Crystal & Symmetry & Method & Calculated band-gap energy [eV] \\
\hline
Ba2LaAg6 & P6/mmm & DFT (r2SCAN) & 0.00 \\
AgP3O8 & C2/m & DD-r2SCANH & 6.76 \\